First-principles data

AuCuPdTi (I-4m2, no. 119) by r2SCAN => CIE 1976 lightness 79, a* coordinate in CIELAB color space 2, CIELAB b* (+ yellow, − blue) -2, chroma C* 2
Hg2PCl2 (C2/m, no. 12) by HSE06 => calculated E_g^dir 3.22 eV, calculated E_g^SOC 2.53 eV, calculated lowest direct energy gap with spin–orbit effects 3.20 eV